| compound | symmetry | case | method | coefficient of the T-linear term in the electronic heat capacity [mJ/(mol K²)] | experimental value |
|---|---|---|---|---|---|
| rhombohedral VB2 (vanadium diboride) | R-3m, no. 166 | in the WB2 lattice | PBEsol+DMFT | 4.968 | unstrained VB2 (P6/mmm): Sommerfeld coefficient 4.83 mJ/(mol K²) |